First-principles data

Crystal & Symmetry & Case & experiment & Theory & Remark & Result \\
\hline
Ca4(CN2)N2 & Pnma & copper interstitial (Cu_{i}) & - & r²SCAN with HSE06 band edges & further charges may be stable & no. of unpaired e⁻ (charge +3) 0.00; no. of unpaired e⁻ (charge +2) 1; no. of unpaired e⁻ (charge +1) 0.00; no. of unpaired e⁻ (charge -1) 0.00; no. of unpaired e⁻ (charge -3) 0.00 \\
Nb2O5 & C2 & - & - & hybrid DFT (HSE06) & - & lattice contribution to the thermal conductivity at 300 K, maximum over all directions (Boltzmann transport, HSE06) 4.22 W/m·K \\
ScAgSe2 & C2/m & - & - & sX-LDA & - & calculated direct band gap 1.938 eV \\
Sr3Mg4In2 & C2/m & - & - & DFT (r2SCAN) & - & theoretical density 3.47 g/cm3 \\
Cd3HgTe4 & Fmm2 & - & - & DFT (PBEsol) & doubtful: it relaxed to a cell whose proportions differ from the given one's by over 8% & V/N 34.3 Å³/atom \\
Cs3SnF7 & P4/mbm & - & - & DFT (r2SCAN) & - & V/N 21.1 Å³/atom \\
La2Rh2O7 & Fd-3m & - & - & DFT (r2SCAN) & - & unscreened free-carrier plasma energy ħω_p 1.46 eV; lowest bulk plasmon energy 1.09 eV; optical transparency window width ΔE above the plasmon 0.00 eV; solar absorptivity of the opaque material 74 %; luminous transmittance T_lum for a 10 nm thin film 68 %; mean ε2 over 800–2500 nm (interband only, no Drude term) 5.0 \\
Te0.55Sb0.37Se0.08 glass & - & - & - & r²SCAN+rVV10 & a learned potential made the glass & cv (harmonic, 500 K) 0.204 J g⁻¹ K⁻¹; cv (harmonic, 600 K) 0.204 J g⁻¹ K⁻¹ \\
BaSrAg2P2 & P-3m1 & at 600 K & - & r²SCAN+rVV10 & - & phonon frequency at 50% of cumulative κ_lat (grain size 100 nm) 65 cm^-1; phonon frequency at 90% of cumulative κ_lat (grain size 100 nm) 124 cm^-1 \\
Bi3FeO6 & Cmc21 & - & - & r²SCAN+U & - & m*_DOS (electrons) 1.6 m_0; conduction band effective density of states Nc at 300 K 5.3e+19 cm⁻³; gap to the next-higher conduction band in the same spin channel 0.34 eV; hole effective mass mp* 1.9 m_0; hole DOS effective mass 1.8 m_0; 300 K effective density of valence-band states NV 6e+19 cm⁻³ \\
Na3CmCl6 & R3 & - & - & hybrid DFT (HSE06) & - & calculated direct band gap 6.47 eV; calculated E_gap with SO coupling 5.75 eV \\
Tl4Ta2S11 & P-1 & (001) facet, terminated by S over Tl, from the bulk band edges & - & r²SCAN+rVV10 & - & E_vac − E_VBM 5.16 eV \\
Cd2SnSiAs4 & I-4 & - & - & r²SCAN+rVV10 & - & calculated VBM–CBM gap 0.58 eV \\
Zr4PdGa & I422 & - & - & DFT (r2SCAN) & - & perceptual lightness L* 80; a* value 3; yellowness (b*) 2; chroma in the CIE L*a*b* colour space 3 \\
IrPd2Al4 & Cmmm & - & - & DFT (PBEsol) & - & lowest Γ-point phonon frequency excluding acoustic modes (imaginary reported as negative) 119.4 cm^-1; electron-phonon coupling constant λ 0.275; electron MFP at 300 K 14.48 nm \\
Mn2Sb & P4/nmm & - & ordered moment 3.87 μB (Cu2Sb type, for Mn, site M(II)) & DFT (PBEsol) & not the ground state & density of states within about 0.2 eV of the Fermi energy 0.953 states/eV per atom; spin polarization near EF -3.13 %; maximum local spin moment 2.890 Bohr magnetons \\